First-principles data

We ran the study of adsorption in HSE06 (starting from r2SCAN's structures) on the (103) surface of Zr2TiN [Immm] and found that its ΔE_H* (HSE06) is -1.137 eV.